[an independent-particle absorption spectrum (r2SCAN+U, shifted to HSE06's gap)] hexagonal O2 V1 (#190), gap: HSE06, wavelength: 589, thickness: 500: constringence = 6.1